Compound; Symmetry; System; Method; Remark; Result
Ti₃Al₅; Fmm2, No. 42; -; MACE-MPA-0 (machine-learned potential); without LO-TO splitting; highest optical phonon frequency at Γ 292 1/cm
crystalline IrW on top of amorphous HfSiO₄, with 2 interfacial O atoms per nm²; -; -; r2SCAN with HSE06 band edges; "a learned potential made the glass; doubtful"; Schottky barrier Φ_p 3.991 eV
ZrMoSi; Pnma; -; DFT (r2SCAN); -; "Zr 4d PDOS at E_F (states/eV/Zr atom) 0.49; Mo 4d PDOS at E_F (states/eV/Mo atom) 0.61; Si 3p PDOS at E_F (states/eV/Si atom) 0.083"
P21/m Pt6Si5(001) on P21/m HfS3(001); -; -; r2SCAN+rVV10; this method failed a lab check: work of separation; work of separation W_sep 0.84 J/m2
Co₂Zn₂Ge; P3̄m1, No. 164; uniaxially strained by -0.8% along [112̄0]; DFT (PBEsol); -; lowest optical phonon frequency at Γ (imaginary shown as negative) 119.2 1/cm
AgZn₃; P6₃/mmc, No. 194; -; DFT (r2SCAN); -; resistivity × MFP, worst axis 10.4 ×10⁻¹⁶ Ω m²
Pd9AuIn2; P4/mmm; -; DFT (r2SCAN); -; "imaginary part of the dielectric constant due to interband transitions at 3 eV 10; imaginary part of the dielectric constant due to interband transitions at 5 eV 5.5"
Li2FeF4; Fdd2; -; r2SCAN+U; -; volume per atom 10.8 Å³/atom
Sr2Ca3Au2; C2/m; -; DFT (r2SCAN); -; density of states at the Fermi level 0.77 per eV per atom
La₃Ru₂Ge₃; C2/m, No. 12; (010) plane strained biaxially by +1%; hybrid DFT (HSE06); -; calculated energy gap 0.00 eV
low clinoenstatite magnesium metasilicate; -; Li substitutional on Mg, crystallographic site 4e at (0.24, 0.01, 0.46), synthesis conditions most favoring the defect; r2SCAN with HSE06 band edges; further charges may be stable; defect formation enthalpy with the Fermi energy at midgap -0.13 eV
La₄Pt; P2/m, No. 10; -; DFT (r2SCAN); -; "mean density of states in a window of roughly ±0.2 eV centred on E_F 1.258 states/eV per atom; G_Hill 10.81 GPa; VRH-averaged elastic modulus E 28.55 GPa; ν_H 0.320; longitudinal sound speed in the polycrystalline material 2.427 km/s; transverse elastic wave velocity in the polycrystal 1.248 km/s"
amorphous Ta0.6Zr0.4O2.3 on GaN; -; -; r2SCAN with hybrid band edges; a learned potential made the glass; valence band offset (VBO, barrier for holes) 1.033 eV
Rh₂AlGe₂(011̄2) surface; P3̄m1, No. 164; -; DFT (r2SCAN); -; γ_surf 1.38 J/m2
Pd4Cu3Au2; C2/m; -; DFT (r2SCAN); -; "average atomic basin volume of palladium from Bader analysis 15.3 Å3; average atomic basin volume of copper from Bader analysis 11.2 Å3; average atomic basin volume of gold from Bader analysis 17.5 Å3"
Cs₃Ho₂ScTe₆; C2/m, No. 12; -; r2SCAN+rVV10; -; "m_e* (DOS) 1.3 m₀; N_C (300 K) 3.9e+19 per cm³; ΔE to next CB 0.20 eV; hole mass 0.50 m₀; hole DOS effective mass 1.0 m₀; effective density of states at the valence band edge at 300 K 2.6e+19 per cm³"